{"compound": "InBSb2", "space_group": "P3m1", "method": "DFT (PBE)", "volume of the conventional unit cell [Å³]": 106.0, "number of formula units Z": 1}
{"compound": "AgGa4AlSe8", "space_group": "P-42m", "method": "r2SCAN+SOC", "volume of the conventional unit cell [Å³]": 350.7, "number of atoms in the cell": 14, "volume per atom [Å³]": 25.05}